Computed values

At the DFT-r2SCAN level, Na4LiF5 [Immm] shows a formation energy of -3.0 eV/atom.